DFT results

formula, space group, functional, remark, result
Be1 Hg1 Se2, Pna2₁, r2SCAN meta-GGA, signs depend on the cell's orientation, piezoelectric constant d15 5.6 pC/N; piezoelectric constant d24 6.1 pC/N; piezoelectric constant d31 1.3 pC/N; piezoelectric constant d32 1.4 pC/N; piezoelectric constant d33 -1.9 pC/N
Ca2ScAlSe5, Cmc21, r2SCAN meta-GGA, signs depend on the cell's orientation, piezoelectric constant d15 9.8 pC/N; piezoelectric constant d24 5.3 pC/N; piezoelectric constant d31 2.1 pC/N; piezoelectric constant d32 -9.8 pC/N; piezoelectric constant d33 21.5 pC/N
KCoPO₄·H₂O, Pc, r2SCAN+U and HSE06, signs depend on the cell's orientation, piezoelectric constant d31 2.6 pC/N; piezoelectric constant d32 -1.1 pC/N; piezoelectric constant d33 -1.6 pC/N; piezoelectric constant d35 0.7 pC/N
Al2 S14 Si1 Y6, P3, r2SCAN meta-GGA, signs depend on the cell's orientation, piezoelectric constant d11 -0.2 pC/N; piezoelectric constant d14 -0.2 pC/N; piezoelectric constant d15 -3.9 pC/N; piezoelectric constant d22 -0.7 pC/N; piezoelectric constant d31 -20.5 pC/N; piezoelectric constant d33 53.8 pC/N
B2 O5 Sn2, P1, r2SCAN meta-GGA, signs depend on the cell's orientation, piezoelectric constant d11 -2.2 pC/N; piezoelectric constant d12 0.0 pC/N; piezoelectric constant d13 -1.2 pC/N; piezoelectric constant d14 6.0 pC/N; piezoelectric constant d15 -0.7 pC/N; piezoelectric constant d16 -8.1 pC/N
BaGe₄O₉ (barium tetragermanate), P321, r2SCAN meta-GGA, signs depend on the cell's orientation, piezoelectric constant d11 -1.3 pC/N; piezoelectric constant d14 0.9 pC/N
Cr1 Cu1 O12 V4, C2, r2SCAN+U and HSE06, signs depend on the cell's orientation, piezoelectric constant d14 -2.1 pC/N; piezoelectric constant d16 -0.3 pC/N; piezoelectric constant d21 -2.7 pC/N; piezoelectric constant d22 2.6 pC/N; piezoelectric constant d23 0.4 pC/N; piezoelectric constant d25 -1.2 pC/N
BeGeN2, Pna21, r2SCAN meta-GGA, signs depend on the cell's orientation, piezoelectric constant d15 -0.6 pC/N; piezoelectric constant d24 -0.3 pC/N; piezoelectric constant d31 -0.3 pC/N; piezoelectric constant d32 -0.5 pC/N; piezoelectric constant d33 0.7 pC/N
YCuZnAs2, P3m1, r2SCAN meta-GGA, signs depend on the cell's orientation, piezoelectric constant d15 26.1 pC/N; piezoelectric constant d22 -0.4 pC/N; piezoelectric constant d31 -0.1 pC/N; piezoelectric constant d33 -0.3 pC/N
ordered Mg₀.₅Hg₀.₅Se, I4̄2d, r2SCAN+rVV10 and r2SCAN, signs depend on the cell's orientation, piezoelectric constant d14 13.1 pC/N; piezoelectric constant d36 13.3 pC/N
Se4 Sn1 Zn2, I4̄2m, r2SCAN+rVV10 and r2SCAN, signs depend on the cell's orientation, piezoelectric constant d14 -3.6 pC/N; piezoelectric constant d36 -5.3 pC/N
Ca1 Mn2 O14 P4, P1, r2SCAN+U and HSE06, signs depend on the cell's orientation, piezoelectric constant d21 -0.8 pC/N; piezoelectric constant d22 -1.2 pC/N; piezoelectric constant d23 -8.3 pC/N; piezoelectric constant d24 -12.8 pC/N; piezoelectric constant d25 14.3 pC/N; piezoelectric constant d26 10.2 pC/N
hexagonal monocalcium aluminate, -, r2SCAN meta-GGA, signs depend on the cell's orientation, piezoelectric constant d14 0.0 pC/N; piezoelectric constant d15 -11.3 pC/N; piezoelectric constant d31 -0.2 pC/N; piezoelectric constant d33 -4.3 pC/N
AgTiMoO6, P1, r2SCAN and HSE06, signs depend on the cell's orientation, piezoelectric constant d21 0.8 pC/N; piezoelectric constant d22 2.8 pC/N; piezoelectric constant d23 -2.4 pC/N; piezoelectric constant d24 1.3 pC/N; piezoelectric constant d25 -3.6 pC/N; piezoelectric constant d26 -4.9 pC/N
BaCaMgBi2, Cmc21, r2SCAN+rVV10 and r2SCAN, signs depend on the cell's orientation, piezoelectric constant d15 4.2 pC/N; piezoelectric constant d24 13.3 pC/N; piezoelectric constant d31 -3.5 pC/N; piezoelectric constant d32 9.1 pC/N; piezoelectric constant d33 -4.2 pC/N
LiInP₂O₇ (lithium indium diphosphate), P2₁, r2SCAN meta-GGA, signs depend on the cell's orientation, piezoelectric constant d34 1.6 pC/N; piezoelectric constant d36 -1.0 pC/N